{"formula": "calcium fluoride (CaF2)", "sg": "Fm-3m", "case": "at 16 GPa", "xc": "DFT-PBE", "lowest optical phonon at the zone centre (negative if imaginary) [cm⁻¹]": 333.2, "mean linear thermal expansion coefficient at 300 K [10⁻⁶/K]": 9.218, "mean Grüneisen parameter at 300 K": 1.416, "heat capacity at constant pressure at 300 K [J/(mol K)]": 62.73, "entropy at 298.15 K [J/(mol K)]": 57.69, "lab value": "CaF2 (Fm-3m) at ambient pressure: linear thermal expansion coefficient = 18.7 10⁻⁶/K, Grüneisen parameter = 1.89 (high-temperature value, thermal expansion), heat capacity = 16 cal/(mol K) (273 to 303 K, average over range); CaF2 (fluorite, Fm-3m) at ambient pressure: standard entropy = 68.9 J/(mol K) (298 K)"}
{"formula": "InVMoO7", "sg": "R3", "xc": "PET-MAD, quasi-harmonic to first order, at constant pressure (on a structure that the potential relaxed and DFT didn't)", "heat capacity at constant pressure at 300 K by a learned potential [J/(mol K)]": 186}
{"formula": "ZrNb3C4", "sg": "Pm-3m", "xc": "DFT-PBEsol", "mean linear thermal expansion coefficient at 300 K [10⁻⁶/K]": 5.530, "mean Grüneisen parameter at 300 K": 1.833, "heat capacity at constant pressure at 300 K [J/(mol K)]": 149.84, "entropy at 298.15 K [J/(mol K)]": 133.84}
{"formula": "hcp magnesium metal (Mg)", "sg": "P63/mmc", "xc": "PET-OMAD-S (machine-learned potential)", "lowest optical phonon at the zone centre (negative if imaginary) [cm⁻¹]": 127.1, "mean linear thermal expansion coefficient at 300 K [10⁻⁶/K]": 27.08, "thermal expansion coefficient across the c axis at 300 K [10⁻⁶/K]": 27.73, "thermal expansion coefficient along the c axis at 300 K [10⁻⁶/K]": 25.79, "mean Grüneisen parameter at 300 K": 1.657, "heat capacity at constant pressure at 300 K [J/(mol K)]": 24.44, "lab value": "linear thermal expansion coefficient = 26 10⁻⁶/K (293 to 373 K), linear thermal expansion coefficient = 25 10⁻⁶/K (single crystal, in the basal plane), linear thermal expansion coefficient = 27 10⁻⁶/K (along c, 293 K), Grüneisen parameter = 1.42, heat capacity = 24.79 J/(mol K) (hcp, 293 K)"}
{"formula": "dipotassium oxalate (K2C2O4)", "sg": "Pbam", "case": "element: K", "xc": "PBEsol, harmonic", "ratio of the lowest phonon gap's upper edge to its lower (1 if there is no gap) by PBEsol": 1.46, "zero-point energy by PBEsol [meV per atom]": 91.1, "vibrational entropy at 298 K by PBEsol [J/(mol K)]": 189.6, "harmonic heat capacity at 298 K by PBEsol [J/(mol K)]": 136.8, "mean frequency of K's vibrations by PBEsol [cm⁻¹]": 121, "root-mean-square displacement of K along one axis at 298 K by PBEsol [Å]": 0.143}
{"formula": "CaTl", "sg": "R-3m", "xc": "DFT-PBEsol", "mean linear thermal expansion coefficient at 300 K [10⁻⁶/K]": 20.14, "mean Grüneisen parameter at 300 K": 1.525, "heat capacity at constant pressure at 300 K [J/(mol K)]": 50.74, "entropy at 298.15 K [J/(mol K)]": 96.12}
{"formula": "LuCd2", "sg": "P6/mmm", "xc": "a learned potential, quasi-harmonic to first order, at constant pressure, on a structure that the potential relaxed and DFT didn't", "heat capacity at constant pressure at 300 K by a learned potential [J/(mol K)]": 75.3}
{"formula": "MgPdGa", "sg": "Pnma", "xc": "PBEsol, quasi-harmonic to first order, at constant pressure, with the electrons' part, if any", "heat capacity at constant pressure at 300 K by PBEsol [J/(mol K)]": 73.2}
{"formula": "LiMgAs", "sg": "F-43m", "xc": "PET-OMAD-S (machine-learned potential)", "mean linear thermal expansion coefficient at 300 K [10⁻⁶/K]": 15.36, "mean Grüneisen parameter at 300 K": 1.173, "heat capacity at constant pressure at 300 K [J/(mol K)]": 68.40, "entropy at 298.15 K [J/(mol K)]": 81.60}
{"formula": "AgCd", "sg": "Pnma", "xc": "PBEsol, quasi-harmonic to first order, at constant pressure", "heat capacity at constant pressure at 300 K by PBEsol [J/(mol K)]": 51.8}
{"formula": "ThSbTe", "sg": "P4/nmm", "xc": "PBEsol, quasi-harmonic to first order, at constant pressure, with the electrons' part, if any", "heat capacity at constant pressure at 300 K by PBEsol [J/(mol K)]": 75.3}
{"formula": "Ca3B3AsH12", "sg": "P-43m", "xc": "a learned potential, harmonic, on a structure that the potential relaxed and DFT didn't", "ratio of the lowest phonon gap's upper edge to its lower (1 if there is no gap) by a learned potential": 1.04, "zero-point energy by a learned potential [meV per atom]": 180.3, "vibrational entropy at 298 K by a learned potential [J/(mol K)]": 251}
{"formula": "Li2NiPb", "sg": "F-43m", "xc": "PBEsol, quasi-harmonic to first order, at constant pressure, with the electrons' part, if any", "heat capacity at constant pressure at 300 K by PBEsol [J/(mol K)]": 93.2}
{"formula": "TaMo2", "sg": "I4/mmm", "xc": "PET-OMAD-S (machine-learned potential)", "entropy at 298.15 K [J/(mol K)]": 92.40}
{"formula": "AlGaN2", "sg": "R-3m", "xc": "PET-OMAD-S (machine-learned potential)", "entropy at 298.15 K [J/(mol K)]": 59.40}
{"formula": "Na3GaGeO5", "sg": "Pna21", "xc": "a learned potential, harmonic, at constant volume, on a structure that the potential relaxed and DFT didn't", "harmonic heat capacity at 298 K by a learned potential [J/(mol K)]": 193}